Computed values

* yttrium/Cd<sub>2</sub>SeTe(001) Schottky junction: DFT-r2SCAN interface energy -3.37 J m-2
* Sc2Au2CuZnAl2 in P-4m2: HSE12 V/N 16.6 Å³ per atom
* orthorhombic cuprous sulfate (Cu<sub>2</sub>SO<sub>4</sub>) in No. 70: r2SCAN+rVV10 electric field gradient V<sub>zz</sub> at Cu -5.15 ×10²¹ V/m², asymmetry parameter of the electric field gradient at Cu 0.47, magnitude of the Cu quadrupole coupling constant 27.4 MHz, frequency of the uppermost Cu NQR line 14.2 MHz, electric field gradient V<sub>zz</sub> at S -1.14 ×10²¹ V/m², asymmetry parameter of the electric field gradient at S 0.18
* tetragonal AgLaO<sub>4</sub>Ti in No. 129, mobile electrons: r2SCAN+SOC Seebeck coefficient at 900 K and a carrier concentration of 1e+18 cm⁻³ -595 μV K⁻¹, Seebeck coefficient at 900 K and a carrier concentration of 1e+19 cm⁻³ -397 μV K⁻¹, Seebeck coefficient at 900 K and a carrier concentration of 1e+20 cm⁻³ -204 μV K⁻¹
* Re(0001) on Ni2Si(101) (Co2Si structure): r2SCAN+rVV10 interfacial work of separation 4.57 J m-2, min(W<sub>sep</sub>, 2γ_metal) 4.57 J m-2, θ<sub>c</sub> 65 degrees, equilibrium interfacial distance d<sub>0</sub> 1.85 Å
* tetragonal IrMn<sub>3</sub> in No. 123: DFT-r2SCAN μ_Ir 0.14 Bohr magnetons
* monoclinic NbO<sub>5</sub>V in No. 9: r2SCAN+U, at 0 K, by one route spontaneous polarization 28.8 μC/cm2
* hexagonal magnesium sulphide (MgS) in No. 186: DFT-PBEsol static dielectric constant 6.7 [expt.: MgS (rock salt, Fm-3m): static permittivity 11]
* tetragonal Au<sub>2</sub>Gd<sub>2</sub>Sn in No. 127, 155Gd Mössbauer spectrum: DFT-r2SCAN Gd isomer shift relative to the SmPd<sub>3</sub> source 0.37 mm/s, Gd quadrupole coupling constant 4.28 mm/s, electric field gradient V<sub>zz</sub> at Gd 9.73 ×10²¹ V/m², asymmetry parameter of the electric field gradient at Gd 0.99
* BaSr2MoN4 in Pmn21: DFT-r2SCAN electron effective mass m<sub>e</sub>* along the b direction 1.2 m0, conduction-band effective mass along a 1.2 m0, m<sub>e</sub>*[001] 1.3 m0
* trigonal Mn<sub>2</sub>NiO<sub>8</sub> in No. 147: r2SCAN+U+rVV10 μ_Ni 1.61 Bohr magnetons, μ_Mn 0.11 Bohr magnetons
* hexagonal Al<sub>9</sub>CaIr<sub>2</sub> in No. 191: DFT-r2SCAN real dielectric function ε<sub>1</sub>(633 nm) 20, imaginary permittivity ε″ at 633 nm 26
* monoclinic hafnia in No. 14, complex formed by a S dopant on an O site and a W dopant on a Hf site (S<sub>O</sub>–W<sub>Hf</sub>): DFT-HSE06 (remark: a level of S_O–W_Hf may be missing) metastable transition level ε(1-/2-) measured from the VBM 5.42 eV, metastable transition level ε(1-/2-) measured down from the CBM 0.27 eV
* rhombohedral B<sub>4</sub>Ni in No. 166, biaxially strained by +0.8% in the (0001) plane: PBEsol+DMFT largest lasting magnetic moment of any d shell in the paramagnetic regime 0.038 Bohr magnetons, largest instantaneous d-electron local moment 1.051 Bohr magnetons, quasiparticle mass enhancement factor m*/m<sub>b</sub> 1.058
* Ca4S3 in R-3m: r2SCAN+D3(BJ)-ATM electronic density of states near the Fermi level (within about 0.2 eV) 0.173 states/eV per atom
* tetragonal AlFe<sub>3</sub>Si<sub>2</sub> in No. 123: DFT-r2SCAN u<sub>rms</sub> of Fe along c at 298 K 0.053 Å, u<sub>rms</sub> of Fe perpendicular to c at 298 K 0.053 Å, u<sub>rms</sub> of Al along c at 298 K 0.059 Å, u<sub>rms</sub> of Al perpendicular to c at 298 K 0.058 Å, u<sub>rms</sub> of Si along c at 298 K 0.060 Å, u<sub>rms</sub> of Si perpendicular to c at 298 K 0.059 Å
* tetragonal Ba<sub>3</sub>Rh<sub>4</sub>Si<sub>16</sub> in No. 139: DFT-r2SCAN Si–Si nearest-neighbor distance 2.40 Å, distance between the nearest rhodium and silicon atoms 2.41 Å, distance between the nearest barium and silicon atoms 3.34 Å
* hexagonal Cu<sub>6</sub>InLi in No. 187: DFT-PBEsol lowest ω<sub>opt</sub>(Γ) (< 0 if imaginary) 81.62 1/cm, phonon-limited basal-plane resistivity at 300 K 5.886 μΩ-cm, phonon contribution to the c-axis resistivity at 300 K 4.281 μΩ-cm, electron-phonon coupling parameter 0.207, electron mean free path at 300 K 21.62 nm
* hexagonal boron nitride (BN) in No. 194, Cu interstitial migration, hexagonal, q=+1: DFT-r2SCAN (remark: The lowest form's or the saddle's largest moves, in the smaller cell and then in HSE06, add up to over 0.8 Å, so HSE06's value is less sure) (0 0 1) in-plane migration barrier 0.06 eV
* rhombohedral InSb<sub>2</sub>Te<sub>4</sub> in No. 166, 2D form, layer number N = 1: rev-vdW-DF2 (remark: doubtful: two programs disagree under rev-vdW-DF2) energy of cleavage 0.45 J m-2
* Ba3YRu2O9 in P63/mmc, (0001) surface, ending in half a plane of Y over 3 O, from the bulk band edges: DFT-r2SCAN surface ionization potential (IP) 2.19 eV
* Na2HgSiS3Se in Cm: DFT-r2SCAN average electron effective mass 0.24 m0
* BSi2P in I-42d, +1.2% uniaxial strain along [100]: r2SCAN50 calculated E<sub>g</sub>^dir 2.883 eV
* tetragonal Al<sub>6</sub>CrO<sub>16</sub>Sr<sub>4</sub> in No. 119: DFT-r2SCAN pressure coefficient of the band gap dE_g/dP -12.5 meV/GPa, calculated band-gap deformation potential dE_g/d ln V 1.17 eV, calculated direct band gap deformation potential ∂E<sub>g</sub>,dir/∂ln V 1.17 eV, bulk modulus (K) 93.8 GPa [expt.: Al6CrO16Sr4 (sodalite type): bulk modulus 78 GPa]